Computed values

Q: What does DFT-PBEsol give for Ag₃Au [I4/mmm, tetragonal] ((001) in-plane biaxial strain of -3%)?
A: The lowest optical phonon at the zone centre (negative if imaginary) is 94.16 cm⁻¹.

Q: What does CHGNet 0.3.0 (machine-learned potential) give for In₂La₄CaSrN₂ [I4/mmm, tetragonal]?
A: The lowest optical phonon at the zone centre (negative if imaginary) is -300.0 cm⁻¹.